r2SCAN run on In7 Sc1 in Fm-3m, No. 225 finished: colour CIELAB (L*) = 91, colour CIELAB (a*) = 1, colour CIELAB (b*) = 0.00, colour CIELAB (C*) = 1
r2SCAN run on CaCo2ZnGe2 in P-3m1 finished: colour CIELAB (L*) = 76, colour CIELAB (a*) = 0.00, colour CIELAB (b*) = 10, colour CIELAB (C*) = 10